Simulation summary

Within DFT-HSE06, the aluminum tin selenide Al2SnSe4 in Cccm, #66 is found to have a calculated band gap of 2.34 eV.